Crystal; Space group; Case; Method; Remark; Result
InGa3AlN5; R3m; -0.8% biaxial strain parallel to (0001); r²SCAN; -; "E_strain 1.977 meV per atom; mean in-plane stress (negative in compression) -3.346 GPa"
Zn3Cd2In2S8; F222; (001)-plane biaxial strain: -3.6%, cell clamped out of plane; LDA; -; "E_strain 25.09 meV per atom; mean in-plane stress (negative in compression) -5.513 GPa"
Ga3AlP2Sb2; Cmm2; +1.5% axial strain in the [001] direction; r²SCAN+rVV10; -; "E_strain 1.375 meV per atom; uniaxial stress σ (positive in tension) 1.222 GPa"
C40 CrSi2; -; (0001)-plane biaxial strain: -3%, cell clamped out of plane; r²SCAN; -; "E_strain 37.71 meV per atom; mean in-plane stress (negative in compression) -18.88 GPa"
WO3; P-421m; (100)-plane biaxial strain: -2.25%, cell clamped out of plane; r²SCAN; doubtful: the cells may differ in a second way, such as a distortion that only some of them made, so their differences needn't come from the stated change; E_strain 15.28 meV per atom
Al4N3P; Cm; strained +0.75% in shear between [010] and [100]; GAM; -; "E_strain 0.202 meV per atom; shear stress 0.675 GPa"
ZnO2; Pa-3; +0.5% biaxial strain parallel to (110); r²SCAN+D4; -; "E_strain 0.414 meV per atom; mean in-plane stress (negative in compression) 1.381 GPa"
TiNiZn5; P4/mmm; (001)-plane biaxial strain: +2.4%, cell clamped out of plane; SevenNet-l3i5 (machine-learned potential); -; "E_strain 10.59 meV per atom; mean in-plane stress (negative in compression) 4.374 GPa"
RbCl2; I4/mmm; +1.5% biaxial strain in the (110) plane; PET-MAD-S 1.6 (machine-learned potential); -; "E_strain 1.479 meV per atom; mean in-plane stress (negative in compression) 0.421 GPa"
Rb2TeS2; Cmc21; +2% biaxial strain parallel to (001); r²SCAN; -; "E_strain 3.189 meV per atom; mean in-plane stress (negative in compression) 0.746 GPa"
B-type Sc2O3; -; -1.5% axial strain in the [001] direction; r²SCAN; -; "E_strain 2.435 meV per atom; uniaxial stress σ (positive in tension) -4.694 GPa"
Cu2CdSnTe4; I-42m; -1.6% axial strain in the [001] direction; LDA; -; "E_strain 0.904 meV per atom; uniaxial stress σ (positive in tension) -0.594 GPa"
double perovskite Ba2CuOsO6; -; (001)-plane biaxial strain: -4.5%, cell clamped out of plane; SevenNet-l3i5 (machine-learned potential); doubtful; "E_strain 42.89 meV per atom; mean in-plane stress (negative in compression) -11.70 GPa"
CaWMnP2; I-4m2; -2% axial strain in the [100] direction; PET-OMat-S (machine-learned potential); -; "E_strain 0.426 meV per atom; uniaxial stress σ (positive in tension) -0.411 GPa"
Al3GaSb2Bi2; Fmm2; -1% axial strain in the [010] direction; PBEsol; -; "E_strain 0.678 meV per atom; uniaxial stress σ (positive in tension) -0.717 GPa"
N-Nb2O5; C2/m; -3.6% biaxial strain parallel to (001); PBEsol; doubtful: the cell isn't fully relaxed; "E_strain 43.36 meV per atom; mean in-plane stress (negative in compression) -13.36 GPa"